DFT results

| formula | space group | method | result |
|---|---|---|---|
| HfFe₆Sn₆ intermetallic | #191 | r2SCAN meta-GGA | resistivity × MFP, worst axis 91.0 ×10⁻¹⁶ Ω m² |
| yttrium ruthenium germanide (Y₂RuGe) | #11 | r2SCAN meta-GGA | resistivity × MFP, worst axis 65.5 ×10⁻¹⁶ Ω m² |
| scandium hafnium germanide (ScHf₂Ge₂) | #127 | r2SCAN meta-GGA | resistivity × MFP, worst axis 27.0 ×10⁻¹⁶ Ω m²; charge-current spin polarization P_j 37 % |
| MgPd₂Ga₂ intermetallic | #127 | r2SCAN meta-GGA | resistivity × MFP, worst axis 16.5 ×10⁻¹⁶ Ω m² |
| Sc₈GaSn₂ intermetallic | #12 | r2SCAN meta-GGA | resistivity × MFP, worst axis 43.0 ×10⁻¹⁶ Ω m²; charge-current spin polarization P_j 10 % |
| Ti3Ir2CuGa2Al | Amm2 | r2SCAN meta-GGA | resistivity × MFP, worst axis 113 ×10⁻¹⁶ Ω m² |
| AgIn₈Ga₂ intermetallic | #71 | r2SCAN meta-GGA | resistivity × MFP, worst axis 10.4 ×10⁻¹⁶ Ω m² |
| V₆Mn₅Ni intermetallic | #71 | r2SCAN meta-GGA | resistivity × MFP, worst axis 12.5 ×10⁻¹⁶ Ω m²; charge-current spin polarization P_j -54 % |
| Ti₅Si₃C | #193 | r2SCAN meta-GGA | resistivity × MFP, worst axis 21.1 ×10⁻¹⁶ Ω m² |
| yttrium rhodium germanide (Y₃Rh₄Ge₄) | #71 | r2SCAN meta-GGA | resistivity × MFP, worst axis 40.2 ×10⁻¹⁶ Ω m² |
| SrRuIrSn₂ intermetallic | #129 | r2SCAN meta-GGA | resistivity × MFP, worst axis 38.3 ×10⁻¹⁶ Ω m² |
| SrYPt₂Ga₂ intermetallic | #164 | r2SCAN meta-GGA | resistivity × MFP, worst axis 30.1 ×10⁻¹⁶ Ω m² |
| La₄Co₂Rh intermetallic | #122 | r2SCAN meta-GGA | resistivity × MFP, worst axis 30.4 ×10⁻¹⁶ Ω m² |
| Sc3Ga2Al4 | C2/m | r2SCAN meta-GGA | resistivity × MFP, worst axis 22.8 ×10⁻¹⁶ Ω m² |
| MgRh₆Zn intermetallic | #12 | r2SCAN meta-GGA | resistivity × MFP, worst axis 14.0 ×10⁻¹⁶ Ω m² |
| W₂Mn₂Fe₂GaAl | #115 | r2SCAN meta-GGA | resistivity × MFP, worst axis 70.4 ×10⁻¹⁶ Ω m² |